Computed values

Formula; Symmetry; Method; Calculated bandgap with any SOC correction, minus the depth of the hole polaron level [eV]
KZn8GaAl10S24; P1; derived from HSE06, and from the study of self-trapping (r2SCAN, with the carrier's self-interaction removed), with any spin-orbit correction; 1.80
Ca4Ga4Al2O12(O2); C2, #5; derived from HSE06, and from the study of self-trapping (r2SCAN, with the carrier's self-interaction removed), with any spin-orbit correction; 1.58
Sr5Ag2O8; I4/mmm, #139; derived from HSE06, and from the study of self-trapping (r2SCAN, with the carrier's self-interaction removed), with any spin-orbit correction; 1.49